First-principles data

When the point defect Li_{Cd} in CdZn4Te4Se (Imm2) (in the growth regime where the defect forms most readily) is calculated with r²SCAN+rVV10 with HSE06 band edges, the formation energy with Fermi level in mid gap is -0.15 eV.
When Ba2AlMoO6 (C2/m) is calculated with r²SCAN+U, the electron density of states mass is 6.3 m_e, the effective density of conduction states at 300 K is 4e+20 per cm³, the distance to the next conduction band of its spin is 0.05 eV, the hole mass is 9.8 m_e, the hole density of states mass is 12 m_e and the effective density of valence states at 300 K is 1e+21 per cm³.
When HgPbSSe (P2/m) (at p = 3 GPa) is calculated with DFT-r2SCAN, the computed band gap is 0.0 eV.
When Sr(BF4)2 (P-3m1) is calculated with r²SCAN+rVV10, the distance to the next valence band is 0.00 eV.
When Ca3Ti2Si4O14 (C2/c) is calculated with r²SCAN+U, the mean electron mass is 5.40 electron masses.
When Mo2Tc5Ge2 (I4/mmm) is calculated with DFT-r2SCAN, the logarithmic mean energy of the phonons that couple in r2SCAN is 16.8 meV, the London penetration depth without defects in r2SCAN is 58 nm, the coherence length without defects in r2SCAN is 25 nm, the spread of the superconducting gap over the Fermi surface in r2SCAN is 71 % and the product of λ and the phonons' mean square energy in r2SCAN is 359 meV².
When Y3MgAlS7 (P63) (at 600 K) is calculated with DFT-r2SCAN, the cubic forces at classical thermal displacements percent of harmonic is 24, the four phonon percent of heat carrying phonons scattering is 9 and the tunnelling percent of conductivity is 31.
We ran r²SCAN+rVV10 shifted to the HSE06 gap on C20H14F4I2N4O2 (P-1) and found that its refractive index at long wavelengths is 1.79, its electronic permittivity is 3.20, its refractive index at 589 nm is 1.84, its birefringence at long wavelengths is 0.304, its birefringence at 589 nm is 0.338 and its Abbe number is 23.
We ran DFT-r2SCAN on baddeleyite-type TiO2 (P21/c) and found that its rms displacement along one axis at 0 K (Ti) is 0.037 Å and its rms displacement along one axis at 0 K (O) is 0.052 Å.
When La9InSn2 (P4/mmm) is calculated with DFT-r2SCAN, the states at the Fermi level is 1.15 per eV per atom.
When Ag4IClBr2 (I-4) is calculated with WC, the volume is 29 Å³ per atom.
When V4ZnAlN2 (P-6m2) is calculated with DFT-PBEsol (remark: without LO-TO splitting), the top optical phonon is 653 cm⁻¹.